## Cu2ZnSiTe3S [Cm]
r2SCAN+rVV10 results
total magnetic moment: 0.00 μB/formula unit

## Th2SbAs [R-3m]
GGA-PBEsol results
total magnetic moment: 0.00 μB/formula unit

## TiVBr2Cl2 [P2/c]
r2SCAN+rVV10 results
total magnetic moment: 0.00 μB/formula unit

## Y2ZrInN [P4/mmm]
r²SCAN results
total magnetic moment: 0.00 μB/formula unit